DFT results

PBEsol+DMFT gives the (1 0 0) facet of SrCo₂Ga₂ in I4/mmm (slab thickness = 6.2 Å) a linear specific heat coefficient γ of 48.965 mJ/(mol K²). r2SCAN+U gives Ba₃CrSn₂O₉ in C2/m a vibrational contribution to the entropy at 50 K of 21 J/(mol K), a vibrational contribution to the entropy at 100 K of 86 J/(mol K), a vibrational contribution to the entropy at 200 K of 226 J/(mol K), a vibrational contribution to the entropy at 298 K of 340 J/(mol K), a vibrational contribution to the entropy at 600 K of 574 J/(mol K) and a vibrational contribution to the entropy at 1000 K of 759 J/(mol K). r2SCAN+U gives MnTaWO₆ in P4₂nm a heat capacity C_v at 50 K of 26.1 J/(mol K), a heat capacity C_v at 100 K of 71.1 J/(mol K), a heat capacity C_v at 200 K of 136.8 J/(mol K), a heat capacity C_v at 298 K of 171.9 J/(mol K), a heat capacity C_v at 600 K of 207.9 J/(mol K) and a heat capacity C_v at 1000 K of 217.8 J/(mol K). PET-MAD, harmonic, at constant volume, on a structure that the potential relaxed and DFT didn't predicts that Ta₂MoC₂ in P4/nmm has a harmonic heat capacity at 298 K by a learned potential of 99.0 J/(mol K). DFT (r2SCAN) gives Sc₆Ru₇Al₁₆ in Fm3̄m a heat capacity C_v at 50 K of 104 J/(mol K), a heat capacity C_v at 100 K of 328 J/(mol K), a heat capacity C_v at 200 K of 566 J/(mol K), a heat capacity C_v at 298 K of 644 J/(mol K), a heat capacity C_v at 600 K of 702 J/(mol K) and a heat capacity C_v at 1000 K of 716 J/(mol K). PBEsol+DMFT gives ScCo₄Zn in F4̄3m (+4.5% [111] uniaxial strain) a linear specific heat coefficient γ of 69.00 mJ/(mol K²). PBEsol+DMFT predicts that NbWGe₂Si₂ in C2/m has a linear specific heat coefficient γ of 4.248 mJ/(mol K²). DFT (r2SCAN) gives ScMn₃C₂ in Amm2 a ΔE_hull of 92 meV per atom, a crystal binding energy relative to isolated atoms of 5.02 eV atom⁻¹, a density of states at the Fermi level of 0.53 per eV per atom, a bare electronic specific heat coefficient γ of 7.50 mJ/(mol K²) and a density of 5.52 g/cm^3. DFT (r2SCAN) gives Sr₃AgAl₃Ge₂ in P6̄2m a ΔE_hull of 69 meV per atom, a crystal binding energy relative to isolated atoms of 3.42 eV atom⁻¹, a density of states at the Fermi level of 0.21 per eV per atom, a bare electronic specific heat coefficient γ of 4.41 mJ/(mol K²) and a density of 4.63 g/cm^3. DFT (r2SCAN) predicts that Hf₂Rh₃Zn in P3̄m1 has a ΔE_hull of 33 meV per atom, a crystal binding energy relative to isolated atoms of 5.97 eV atom⁻¹, a density of states at the Fermi level of 0.66 per eV per atom, a bare electronic specific heat coefficient γ of 9.42 mJ/(mol K²), a density of 12.72 g/cm^3 and a formation enthalpy with spin-orbit coupling of -0.888 eV atom⁻¹. r2SCAN+U predicts that Li2CrVO4 in C2/m has a heat capacity C_v at 50 K of 7.2 J/(mol K), a heat capacity C_v at 100 K of 40.0 J/(mol K), a heat capacity C_v at 200 K of 110.4 J/(mol K), a heat capacity C_v at 298 K of 148.8 J/(mol K), a heat capacity C_v at 600 K of 184.8 J/(mol K) and a heat capacity C_v at 1000 K of 193.6 J/(mol K). DFT (r2SCAN) predicts that V4C in I41/amd has a ΔE_hull of 95 meV per atom, a crystal binding energy relative to isolated atoms of 5.51 eV atom⁻¹, a density of states at the Fermi level of 0.51 per eV per atom, a bare electronic specific heat coefficient γ of 6.05 mJ/(mol K²) and a density of 6.08 g/cm^3. r2SCAN+rVV10, harmonic, at constant volume gives MgCdSe₂ in P4̄m2 a lattice specific heat at 298 K in the harmonic approximation (r2SCAN) of 94.0 J/(mol K). DFT (r2SCAN) predicts that NaNb₃O₈ (sodium triniobate) in Ibam has a vibrational contribution to the entropy at 50 K of 12 J/(mol K), a vibrational contribution to the entropy at 100 K of 50 J/(mol K), a vibrational contribution to the entropy at 200 K of 143 J/(mol K), a vibrational contribution to the entropy at 298 K of 223 J/(mol K), a vibrational contribution to the entropy at 600 K of 401 J/(mol K) and a vibrational contribution to the entropy at 1000 K of 546 J/(mol K). PBEsol+DMFT predicts that Cr₂B₃ in Cmcm has a linear specific heat coefficient γ of 10.995 mJ/(mol K²). DFT (r2SCAN) gives Ca₆IrZn₂ in P2₁/c a ΔE_hull of 71 meV per atom, a crystal binding energy relative to isolated atoms of 2.70 eV atom⁻¹, a density of states at the Fermi level of 0.64 per eV per atom, a bare electronic specific heat coefficient γ of 13.50 mJ/(mol K²), a density of 3.31 g/cm^3 and a formation enthalpy with spin-orbit coupling of -0.180 eV atom⁻¹. PBEsol+DMFT predicts that PtMoO₄ in P2/c (lattice fixed to that of NiMoO₄) has a linear specific heat coefficient γ of 2.424 mJ/(mol K²). DFT (r2SCAN) predicts that WRh₃Al₂ in P4/mmm has a ΔE_hull of 44 meV per atom, a crystal binding energy relative to isolated atoms of 6.04 eV atom⁻¹, a density of states at the Fermi level of 0.26 per eV per atom, a bare electronic specific heat coefficient γ of 3.66 mJ/(mol K²), a density of 11.1 g/cm^3 and a formation enthalpy with spin-orbit coupling of -0.792 eV atom⁻¹. DFT (r2SCAN) gives Hf3Zr3NiSb2 in P-62m a ΔE_hull of 0.0 meV per atom, a crystal binding energy relative to isolated atoms of 5.75 eV atom⁻¹, a density of states at the Fermi level of 0.60 per eV per atom, a bare electronic specific heat coefficient γ of 12.69 mJ/(mol K²), a density of 9.80 g/cm^3 and a formation enthalpy with spin-orbit coupling of -0.650 eV atom⁻¹. PBEsol+DMFT at 600 K with a fixed double counting gives Hf₃Fe₃Ga₂Si in P6̄2m (double counting: fixed, bands: pbesol, kelvin: 600) a DMFT magnetic-ion character of the band-edge states (lesser of the two edge values, 0 if there is no gap or a broad band defines it) of 0.00 % and an electronic heat capacity coefficient by DMFT of 30.6 mJ/(mol K²). r2SCAN+rVV10 gives Bi2OS2 in C2/m a heat capacity C_v at 50 K of 41.5 J/(mol K), a heat capacity C_v at 100 K of 73.5 J/(mol K), a heat capacity C_v at 200 K of 102.0 J/(mol K), a heat capacity C_v at 298 K of 112.5 J/(mol K), a heat capacity C_v at 600 K of 121.5 J/(mol K) and a heat capacity C_v at 1000 K of 123.5 J/(mol K). DFT (r2SCAN) gives HfSn₂ in Cmcm a ΔE_hull of 57 meV per atom, a crystal binding energy relative to isolated atoms of 4.50 eV atom⁻¹, a density of states at the Fermi level of 0.30 per eV per atom, a bare electronic specific heat coefficient γ of 2.13 mJ/(mol K²), a density of 10.13 g/cm^3 and a formation enthalpy with spin-orbit coupling of -0.207 eV atom⁻¹. r2SCAN+rVV10 gives La₄Cu₃Sb₈ in I4̄2m a ΔE_hull of 0.0 meV per atom, a crystal binding energy relative to isolated atoms of 4.33 eV atom⁻¹, a density of states at the Fermi level of 0.34 per eV per atom, a bare electronic specific heat coefficient γ of 12.2 mJ/(mol K²), a density of 7.29 g/cm^3 and a formation enthalpy with spin-orbit coupling of -0.890 eV atom⁻¹. DFT (r2SCAN) gives Y₂Rh₂In in Immm a ΔE_hull of 9 meV per atom, a crystal binding energy relative to isolated atoms of 5.15 eV atom⁻¹, a density of states at the Fermi level of 0.56 per eV per atom, a bare electronic specific heat coefficient γ of 6.65 mJ/(mol K²) and a density of 7.79 g/cm^3. DFT (r2SCAN) predicts that Y2FeIrAl4 in Amm2 has a ΔE_hull of 87 meV per atom, a crystal binding energy relative to isolated atoms of 4.92 eV atom⁻¹, a density of states at the Fermi level of 0.60 per eV per atom, a bare electronic specific heat coefficient γ of 11.36 mJ/(mol K²), a density of 5.92 g/cm^3 and a formation enthalpy with spin-orbit coupling of -0.621 eV atom⁻¹. DFT (r2SCAN) predicts that ZrMnNi₆ in P4/mmm has a ΔE_hull of 46 meV per atom, a crystal binding energy relative to isolated atoms of 4.88 eV atom⁻¹, a density of states at the Fermi level of 0.54 per eV per atom, a bare electronic specific heat coefficient γ of 10.08 mJ/(mol K²) and a density of 8.57 g/cm^3. DFT (r2SCAN) predicts that TiCo2 in P63/mmc has a ΔE_hull of 50 meV per atom, a crystal binding energy relative to isolated atoms of 4.93 eV atom⁻¹, a density of states at the Fermi level of 1.09 per eV per atom, a bare electronic specific heat coefficient γ of 7.74 mJ/(mol K²) and a density of 7.37 g/cm^3. PBEsol+DMFT gives MoGe₂C₃ in P3m1 (lattice fixed to that of MoSi₂C₃) a linear specific heat coefficient γ of 2.814 mJ/(mol K²). DFT (r2SCAN) gives Ba₃AlN₃ in P6₃/m a vibrational contribution to the entropy at 50 K of 32.9 J/(mol K), a vibrational contribution to the entropy at 100 K of 81.9 J/(mol K), a vibrational contribution to the entropy at 200 K of 159.6 J/(mol K), a vibrational contribution to the entropy at 298 K of 215.6 J/(mol K), a vibrational contribution to the entropy at 600 K of 326.2 J/(mol K) and a vibrational contribution to the entropy at 1000 K of 413.0 J/(mol K). a learned potential, harmonic, on a structure that the potential relaxed and DFT didn't gives ZrNb₂C₂ in R3̄m an upper-to-lower edge frequency ratio of the lowest phonon band gap (machine-learning potential, 1 if no gap) of 1.7, an E_ZP (ML potential) of 67.4 meV per atom and a vibrational entropy at 298 K from a machine-learning potential of 92.0 J/(mol K). DFT (r2SCAN) gives Y₃Rh₂Pt in P4/mmm a ΔE_hull of 26 meV per atom, a crystal binding energy relative to isolated atoms of 5.83 eV atom⁻¹, a density of states at the Fermi level of 0.52 per eV per atom, a bare electronic specific heat coefficient γ of 7.38 mJ/(mol K²), a density of 9.09 g/cm^3 and a formation enthalpy with spin-orbit coupling of -0.992 eV atom⁻¹. PET-MAD, harmonic, at constant volume, on a structure that the potential relaxed and DFT didn't gives Ta₂ON₂ in Pmn2₁ a harmonic heat capacity at 298 K by a learned potential of 93.5 J/(mol K).